Simulation summary

[SevenNet-l3i5 (machine-learned potential)] C4CrMo2W (Cm): unit cell volume = 321.8 Å³, number of formula units Z = 4
[Stillinger-Weber (force field)] CdHg3S2Te2 (R3m): conventional cell volume (hexagonal axes) = 698.5 Å³, number of atoms in the cell = 24
[r2SCAN+rVV10] CuRbS3Te (P2_1/c): unit-cell volume (Z = 4) = 600.0 Å³
[r2SCAN] SrBi3 (Pm-3m): volume of the conventional unit cell (4 atoms) = 129.0 Å³, volume per atom = 32.25 Å³